Calculated properties

Cr3Fe3GeAs2 in P-62m, (10-10) face, 15.3 Å film by DFT (r2SCAN) (remark: doubtful) → surface energy 1.31 J/m²
ErTi2Fe9 in R-3m, (11-20) face by DFT (r2SCAN) → surface energy 2.34 J/m²
Cs2RbK6P3 in P-3m1, (10-13) surface by DFT (r2SCAN) → surface energy 0.26 J/m²
Ca3(BO3)2 in R-3c, (01-12) surface, ending in O over Ca by DFT (r2SCAN) → surface energy 0.85 J/m²
HgBeSe2 in I-42d, (001) face by r2SCAN+rVV10 → surface energy 0.57 J/m²
BaYCuSe3 in Cmcm, (011) face by DFT (r2SCAN) → surface energy 0.50 J/m²
CsCuThTe3 in Cmcm, (010) surface by r2SCAN+rVV10 → surface energy 0.30 J/m²
Ag4Bi2O5 in Pnna, (101) face by DFT (r2SCAN) → surface energy 0.32 J/m²
K3In4Bi4 in I4/mmm, (001) face by DFT (LDA) → surface energy 0.15 J/m²
LuBi3O6 in P2/c, (21-1) face by DFT (r2SCAN) → surface energy 0.51 J/m²
η-Mn3N2 in I4/mmm, (112) surface by DFT (r2SCAN) → surface energy 1.54 J/m²
ordered ZnTe0.2Se0.8 in I-4, (130) face by r2SCAN+rVV10 → surface energy 0.67 J/m²
Ca2La2In2N in I4_1/amd, (112) face by DFT (r2SCAN) → surface energy 0.79 J/m²
In2TiWB4O6N4 in P312, (10-14) face by DFT (r2SCAN) (remark: may be polar) → surface energy 0.96 J/m²
V2Ru3Be in P-3m1, (10-11) surface by DFT (r2SCAN) → surface energy 3.30 J/m²
Ca2Au2Bi in P4/mbm, (201) face by r2SCAN+rVV10 → surface energy 0.79 J/m²